compound	space group	functional	result
Ba4Mn3Po(PO4)8	C2/m, No. 12	r2SCAN+U	unit-cell volume (Z = 2) 1321 Å³
K2SrSnTe4	I-42m, No. 121	SevenNet-0+D3(BJ) (machine-learned potential)	unit-cell volume 542.8 Å³; number of formula units Z 2; volume per atom 33.93 Å³